Computed values

MnInF₄ (P1̄) / r2SCAN+U / C11: 152 GPa / C12: 85.6 GPa / C13: 69.1 GPa / C22: 138 GPa / C23: 77.4 GPa / C33: 134 GPa
Y4Pd3Ge (Pmm2) / r²SCAN / C44: 35.2 GPa / C55: 19.6 GPa / C66: 41.3 GPa
Sc₄Co₃Ag (P4/mmm) / r²SCAN / C11: 178 GPa / C12: 48.1 GPa / C13: 60.0 GPa / C33: 156 GPa / C44: 52.4 GPa / C66: 55.1 GPa
Ga₇BN₈ (Cm) / r²SCAN / C44: 123 GPa / C55: 107 GPa / C66: 105 GPa / C15: 2.2 GPa / C25: 7.1 GPa / C35: -2.3 GPa